DFT results

TeSeO4 (Cc, #9) was studied in r2SCAN+rVV10, where its E_f equals -0.9 eV per atom.